First-principles data

compound; case; method; remark; ΔE_sub [eV]
zincblende indium phosphide; substitutional ruthenium on the indium site (RuIn), 1 out of 16; TM; doubtful: it includes the strain energy of another functional's geometry; 1.87